Calculated properties

1. Ba$_{2}$SnO$_{4}$ (001)/Ge (110) junction, coincidence cell 2: r2SCAN+rVV10 work of separation (WoS) 0.640 J/m^2, shortest nearest-neighbor distance across the interface 1.94 Å, interface dipole (ID) -3.25 eV
2. triclinic B$_{2}$BaGeS$_{6}$ [P1, No. 1]: r²SCAN α$_{e}$ 2.18, E$_{b}$ (electron polaron) 58 meV, electron polaron effective mass 1.9 mₑ, average LO phonon energy 26 meV
3. tetragonal I$_{3}$NaO$_{8}$ [P$\bar{4}$, No. 81]: r²SCAN electron effective mass m* 1.50 mₑ
4. orthorhombic lead sesquioxide [Cmcm, No. 63], positive charge carriers (holes): r2SCAN with spin–orbit coupling (remark: The undoped crystal's own electrons and holes change the coefficient by 10 μV/K or more up to 10¹⁸ per cm³ at 900 K, and the second set's often at heavier doping and lower temperature too. Those values hang on the gap, and on giving electrons and holes the same relaxation time. r2SCAN usually makes a gap too narrow. HSE06 gives these bands a gap of 1.86 eV) Seebeck coefficient α for a doping density of 1e+18/cm³ at 300 K 660 μV/K, Seebeck coefficient α for a doping density of 1e+19/cm³ at 300 K 463 μV/K, Seebeck coefficient α for a doping density of 1e+20/cm³ at 300 K 276 μV/K, Seebeck coefficient α for a doping density of 1e+21/cm³ at 300 K 134 μV/K
5. tetragonal Hf$_{4}$NiPt [I422, No. 97]: r²SCAN calculated band gap in the presence of spin-orbit coupling 0.00 eV
6. molybdite (molybdenum trioxide): PBE+U (remark: it relaxed far from the starting structure; the highest polar mode's) TO phonon wavenumber at the Brillouin zone centre 1025 cm⁻¹
7. orthorhombic Mg$_{6}$NiO$_{8}$ [Cmmm, No. 65]: r²SCAN compression modulus 152 GPa
8. kappa-phase AsHf$_{9}$Mo$_{4}$: r²SCAN hafnium 5d occupation number per atom 3.0, centre of gravity of the occupied Hf 5d states with respect to the Fermi energy -1.85 eV, molybdenum 4d occupation number per atom 5.3, centre of gravity of the occupied Mo 4d states with respect to the Fermi energy -2.18 eV, arsenic 4s occupation number per atom 1.5, centre of gravity of the occupied As 4s states with respect to the Fermi energy -12.44 eV
9. VMo2CrN4 [P3m1], neutral V vacancy, 32-atom cell: PBEsol+DMFT largest long-lived d-shell local moment in the paramagnetic state 1.444 μB, maximum instantaneous local moment of a d shell 2.333 μB
10. wurtzite cadmium sulfide: r²SCAN RMS displacement per Cartesian direction of S atoms at 0 K 5.4 pm, RMS displacement per Cartesian direction of S atoms at 300 K 12.5 pm, RMS displacement per Cartesian direction of Cd atoms at 0 K 4.7 pm, RMS displacement per Cartesian direction of Cd atoms at 300 K 13.9 pm
11. monoclinic Cu$_{2}$Li$_{3}$O$_{4}$ [C2/m, No. 12]: r²SCAN V$_{zz}$(Cu) -8.45 ×10²¹ V/m², asymmetry parameter of the electric field gradient at Cu 0.13, abs(C$_{Q}$) for Cu 44.9 MHz, Cu NQR frequency ν$_{NQR}$ (highest line) 22.5 MHz
12. monoclinic Er$_{2}$S$_{6}$Tl$_{3}$Y [C2/m, No. 12]: r2SCAN+rVV10 shifted to the HSE06 gap long-wavelength refractive index 2.59, clamped-ion dielectric permittivity ε(∞) 6.69, RI at 589 nm 2.77, long-wavelength Δn 0.090, double refraction for 589 nm light 0.113, photon energy hν at the 1 per micron onset of direct absorption 3.28 eV
13. tetragonal Al$_{2}$NbPd [P4/mmm, No. 123]: r²SCAN plasma frequency ω$_{p}$ 4.44 eV, RMS Fermi velocity 5.75 ×10⁵ m/s, ρ$_{0}$ × λ 15.2 ×10⁻¹⁶ Ω m², minimum unscreened plasma frequency 4.25 eV, largest principal value of ω$_{p}$ 4.53 eV, ρ × λ (best axis) 15.0 ×10⁻¹⁶ Ω m²
14. orthorhombic MgPt$_{2}$Rh [Cmmm, No. 65]: r²SCAN Im ε$_{inter}$ at ħω = 3 eV 9.7, Im ε$_{inter}$ at ħω = 5 eV 5.5
15. hexagonal BaGa$_{4}$O$_{7}$ [P6$_{3}$/m, No. 176]: r²SCAN mean Ba Bader volume 24.8 Å^3, mean Ga Bader volume 7.7 Å^3, mean O Bader volume 13.7 Å^3
16. chalcopyrite copper gallium telluride, temperature: 300: r²SCAN phonon thermal conductivity along the c axis at 300 K from r2SCAN Boltzmann transport calculations 11.86 W/mK; vs measured: thermal conductivity = 0.064 W/(cm K), or 6.4 W/(m K) (chalcopyrite)
17. tetragonal As$_{2}$FeO$_{8}$Y [I$\bar{4}$m2, No. 119]: r2SCAN+U and HSE06 (remark: signs depend on the cell's orientation) e$_{15}$ 0.88 C m⁻², e$_{31}$ -0.04 C m⁻²
18. triclinic C$_{30}$H$_{30}$ClNO$_{6}$S [P1, No. 1]: r2SCAN with spin–orbit coupling hole-band spin splitting 0.00 meV, spin splitting of the conduction band 0.00 meV
19. Zr2CoSi2 [C2/m], +0.75% uniaxial strain along [001]: SevenNet-0 (machine-learned potential) atomic volume 16.1 Å^3/atom
20. Sc4HfN5 [I4/mmm], neutral N vacancy, N-rich: r²SCAN defect formation energy 4.39 eV
21. hexagonal B$_{2}$Co$_{3}$Er [P6/mmm, No. 191]: r²SCAN (remark: 4f moments left out) relative change in magnetic moment per unit volumetric strain, (dM/M)/(dV/V) 3.18, K 216 GPa
22. monoclinic antimony selenide [P2$_{1}$/c, No. 14]: r2SCAN+rVV10 electron effective mass m* 0.50 mₑ; vs measured: Sb2Se3 (Pnma): electron mass = 2.2 m_e
23. rhombohedral Cs$_{2}$F$_{12}$Mo$_{3}$Rb [R$\bar{3}$m, No. 166]: r2SCAN+U absolute difference between majority- and minority-spin VBM energies 0.26 eV, opposite-spin CBM relative to the overall CBM 0.10 eV
24. (11$\bar{2}$0)-oriented rhombohedral AsISr$_{2}$ surface [R$\bar{3}$m, No. 166], 4.6 Å thick: HISS surface electron affinity (EA) 2.10 eV